Computed values

crystal & space group & system & method & cubic forces at classical thermal displacements percent of harmonic & four phonon percent of heat carrying phonons scattering & tunnelling percent of conductivity \\
\hline
Sc$_3$YO$_6$ & P2$_1$/m, No. 11 & for T = 300 K & r2SCAN & 13 & 4 & 10 \\
Sr2Pt3O9 & I23 & at 300 K & r2SCAN & 13 & 6 & 5 \\
NaTiO$_5$As & P2$_1$/c, No. 14 & for T = 300 K & r2SCAN & 16 & 16 & 26 \\
Sn$_2$Sr$_5$P$_6$ & Pbam, No. 55 & for T = 300 K & r2SCAN+rVV10 & 19 & 6 & 5 \\
Ba$_3$OTe$_2$ & Pnma, No. 62 & for T = 600 K & r2SCAN+rVV10 & 27 & 13 & 25 \\
Bi$_2$YbO$_4$Cl & P4/mmm, No. 123 & for T = 600 K & r2SCAN & 21 & 13 & 10 \\
gold(III) phosphate & C2/c, No. 15 & for T = 600 K & r2SCAN & 19 & 33 & 8 \\
AlZnON & Pca2$_1$, No. 29 & for T = 300 K & r2SCAN & 16 & 7 & 1 \\